Crystal  Symmetry  Case  Method  Remark  Result
Sc2S3  C2/c  holes  r2SCAN with spin–orbit coupling  -  maximum power factor per unit relaxation time (PF/τ) for Seebeck magnitudes ≥ 100 μV/K at 300 K 7.1 ×10¹⁰ W/(m K² s)
NiAs-type manganese(II) telluride  -  for T = 300 K  r2SCAN+rVV10  -  κL ∥ a (within one 100 nm grain) 1.5 W/(m K); phonon thermal conductivity in the b direction inside one 100 nm grain 1.5 W/(m K); c-axis κph within one 100 nm crystallite 2.3 W/(m K)
BaGe2F6  C2/c  negative charge carriers (e⁻)  r2SCAN with spin–orbit coupling  -  largest ratio of power factor to scattering time at 300 K 19 ×10¹⁰ W/(m K² s); largest ratio of power factor to scattering time at 600 K 27 ×10¹⁰ W/(m K² s); largest ratio of power factor to scattering time at 900 K 31 ×10¹⁰ W/(m K² s)
vertical YOI/SnSe2 heterostructure of monolayers  -  -  HSE06 with r2SCAN's spin-orbit shift  -  computed band gap of the bottom layer 1.45 eV; computed band gap of the top layer 4.44 eV
PbMgSnSe3  Imm2  -  AM05  without LO-TO splitting  highest-frequency Γ mode without LO–TO splitting 217 cm⁻¹
La6Al16Sn16Sb21  P-3m1  -  DFT-r2SCAN  -  net magnetic moment μ 0.00 μ_B/atom
La3Zr2TaN6  C2/m  -  DFT-r2SCAN  -  Im ε_inter at ħω = 0.5 eV 67; Im ε_inter at ħω = 0.75 eV 27; Im ε_inter at ħω = 1 eV 19; Im ε_inter at ħω = 1.25 eV 14; Im ε_inter at ħω = 1.5 eV 6.5; Im ε_inter at ħω = 2 eV 2.4
Zr3O3N2  Cm  interstitial Zr  r2SCAN with HSE06 band edges  further charges may be stable  emission linewidth at 300 K for hole capture by the +3 charge state 0.53 eV
ScNb2Ga2  P4/mbm  -  DFT-r2SCAN  -  electronic DOS at the Fermi energy 0.66 per eV per atom
ScAl3(100) (Pm-3m) on CaCN2(01-12) (R-3m)  -  -  r2SCAN+rVV10  -  minimum distance across the interface d_min 2.22 Å; interface dipole Δ 1.63 eV
Ti2O (dititanium oxide)  Pnnm  -  DFT-r2SCAN  -  titanium 3d occupation number per atom 2.8; centre of gravity of the occupied Ti 3d states with respect to the Fermi energy -1.85 eV; oxygen 2p occupation number per atom 4.9; centre of gravity of the occupied O 2p states with respect to the Fermi energy -7.39 eV
CaB2HfO6  R-3c  -  DFT-HSE06  -  computed direct band gap 6.993 eV
SrYCuTe3  P21/m  -  r2SCAN+rVV10 shifted to the HSE06 gap  -  computed absorption onset relative to the band gap 0.95 eV; threshold energy for direct absorption of 10 per micrometer 2.75 eV; linear absorption coefficient (direct transitions, 589 nm) 1.3 per μm; limiting efficiency of a 0.5-micrometre-thick solar cell based on the direct absorption spectrum 13.4 %
La3YSc4O12  Pm  -  DFT-r2SCAN  -  single-crystal elastic constant C44 99.6 GPa; single-crystal elastic constant C55 83.2 GPa; single-crystal elastic constant C66 87.1 GPa; single-crystal elastic constant C15 6.7 GPa; single-crystal elastic constant C25 -0.9 GPa; single-crystal elastic constant C35 1.3 GPa
NaFeTiS3  P21/m  -  DFT-HSE06  -  computed bandgap 0.94 eV
ordered Ba0.5Sr0.5Au2  Immm  -  DFT-PBEsol  -  formation energy -0.67 eV/atom